Computed values

We ran r²SCAN on tetragonal Cu2GaBS4 [I-4, tetragonal] and found that its κL along a at 300 K (BTE, r2SCAN) is 6.73 W/(m·K), its b-axis κl at T = 300 K obtained by solving the BTE with the r²SCAN functional is 6.73 W/(m·K), its κL along c at 300 K (r2SCAN-BTE) is 7.14 W/(m·K), its phonon mean free path at 50% cumulative lattice thermal conductivity at 300 K (BTE, r2SCAN) is 122.4 nm, its isotopically pure average lattice thermal conductivity at 300 K (r2SCAN, BTE) is 6.95 W/(m·K) and its 4ph scattering rate Γ_4ph normalised by the total rate for heat-carrying modes at 300 K (BTE with r2SCAN force constants) is 9.5 %.
We ran r²SCAN on ZnGa4As4S [R3m] and found that its κL along a at 300 K (BTE, r2SCAN) is 22.22 W/(m·K), its b-axis κl at T = 300 K obtained by solving the BTE with the r²SCAN functional is 22.22 W/(m·K), its κL along c at 300 K (r2SCAN-BTE) is 17.00 W/(m·K), its phonon mean free path at 50% cumulative lattice thermal conductivity at 300 K (BTE, r2SCAN) is 198.5 nm, its isotopically pure average lattice thermal conductivity at 300 K (r2SCAN, BTE) is 20.86 W/(m·K) and its 4ph scattering rate Γ_4ph normalised by the total rate for heat-carrying modes at 300 K (BTE with r2SCAN force constants) is 9.0 %.